{"compound": "TaNb2VN4", "space_group": "P3m1", "method": "MACE-MPA-0 (machine-learned potential)", "conventional cell volume (Z = 1) [Å³]": 83.48}
{"compound": "AgLa2KTe4", "space_group": "No. 14", "method": "r2SCAN", "cell volume [Å³]": 1175, "number of formula units Z": 4}
{"compound": "copper antimony diselenide", "space_group": "No. 156", "method": "PBE", "cell volume (4 atoms) [Å³]": 106.4}
{"compound": "CrMg2CaSe4", "space_group": "No. 69", "method": "HSE06", "remark": "not the ground state", "volume of the conventional unit cell (32 atoms) [Å³]": 694.0, "volume per atom [Å³]": 21.69}
{"compound": "Ag3CsSe2", "space_group": "No. 12", "method": "r²SCAN+rVV10", "unit cell volume (Z = 4) [Å³]": 613.9}
{"compound": "SrSbBiO6", "space_group": "P312", "method": "optPBE-vdW", "cell volume [Å³]": 142.4, "number of formula units Z": 1}
{"compound": "TaNbN2", "space_group": "P3m1", "method": "vdW-DF-C09", "unit-cell volume (4 atoms) [Å³]": 51.61, "volume per atom [Å³]": 12.90}
{"compound": "Mn3Pt", "space_group": "P63/mmc", "method": "r²SCAN+rVV10", "remark": "doubtful: a missing or small moment may come from starting with too little spin, or none", "unit cell volume (8 atoms) [Å³]": 92.34, "volume per atom [Å³]": 11.54}
{"compound": "Ru6VW", "space_group": "No. 187", "method": "PBEsol", "unit-cell volume [Å³]": 108.7, "number of atoms in the cell": 8}
{"compound": "Sn6S5", "space_group": "C2/m", "method": "r²SCAN+rVV10", "cell volume [Å³]": 537.0, "number of formula units Z": 2}
{"compound": "spinel In5AgS8", "method": "r²SCAN+rVV10", "volume of the conventional unit cell [Å³]": 1273, "number of formula units Z": 4}
{"compound": "melilite-type MgBa2Ge2O7", "method": "r2SCAN", "unit cell volume (Z = 2) [Å³]": 391.2, "volume per atom [Å³]": 16.30}
{"compound": "CoMnNa2As2", "space_group": "No. 115", "method": "PBE", "remark": "doubtful", "unit cell volume (Z = 1) [Å³]": 111.4}
{"compound": "InNaRb2Cl6", "space_group": "No. 225", "method": "LDA", "conventional cell volume (Z = 4) [Å³]": 1047}
{"compound": "Ru2Mg4O9", "space_group": "No. 165", "method": "r2SCAN", "unit cell volume [Å³]": 312.9, "number of atoms in the cell": 30}
{"compound": "TaIr", "space_group": "P4/mmm", "method": "HSE06", "unit cell volume [Å³]": 31.45, "number of atoms in the cell": 2, "volume per atom [Å³]": 15.72}
{"compound": "barium zinc tungstate", "space_group": "No. 225", "method": "r²SCAN+rVV10", "unit-cell volume [Å³]": 531.6, "number of formula units Z": 4}
{"compound": "ZrTiV3Ir", "space_group": "R3m", "method": "r2SCAN", "conventional cell volume (hexagonal axes) [Å³]": 282.6, "number of formula units Z": 3}
{"compound": "Mo3Cr3Ge2", "space_group": "No. 155", "method": "MACE-MPA-0 (machine-learned potential)", "unit cell volume (hexagonal axes) [Å³]": 332.5, "number of formula units Z": 3}
{"compound": "lithium gallium ditelluride", "space_group": "No. 160", "method": "PET-OMat-S (machine-learned potential)", "unit cell volume (hexagonal axes, Z = 3) [Å³]": 369.4}
{"compound": "CaPd5C3", "space_group": "P-3", "method": "r2SCAN", "cell volume (Z = 8) [Å³]": 986.4}
{"compound": "Co5In3", "space_group": "Im-3m", "method": "MACE-MPA-0 (machine-learned potential)", "volume of the unit cell [Å³]": 228.8, "number of atoms in the cell": 16}
{"compound": "Ag2K2SiGeO6", "space_group": "No. 5", "method": "PBEsol", "unit cell volume [Å³]": 352.7, "number of atoms in the cell": 24}
{"compound": "AlThTaO6", "space_group": "Cm", "method": "r2SCAN", "volume of the unit cell [Å³]": 233.5, "number of atoms in the cell": 18}
{"compound": "LaCu4Si2", "space_group": "P2/m", "method": "r2SCAN", "volume of the conventional unit cell [Å³]": 108.4, "number of formula units Z": 1}
{"compound": "Pb4Sn4S2Te5Se", "space_group": "P2/m", "method": "r2SCAN", "unit cell volume [Å³]": 492.5, "number of formula units Z": 1}
{"compound": "sillimanite (Al2SiO5)", "method": "MACE-MPA-0 (machine-learned potential)", "cell volume [Å³]": 343.6, "number of formula units Z": 4}
{"compound": "PtScY", "space_group": "No. 189", "method": "r2SCAN", "unit-cell volume (Z = 3) [Å³]": 203.4}
{"compound": "Ti2BiRbO6", "space_group": "No. 15", "method": "r2SCAN", "unit cell volume (40 atoms) [Å³]": 707.2}
{"compound": "Hg2PI", "space_group": "No. 156", "method": "SevenNet-0 (machine-learned potential)", "volume of the unit cell (4 atoms) [Å³]": 121.5}
{"compound": "WSnS2Se2", "space_group": "No. 187", "method": "PBE+D3(BJ)", "unit cell volume (6 atoms) [Å³]": 124.4}
{"compound": "VZr11O24", "space_group": "No. 1", "method": "r²SCAN+U", "unit cell volume [Å³]": 421.6, "number of atoms in the cell": 36, "volume per atom [Å³]": 11.71}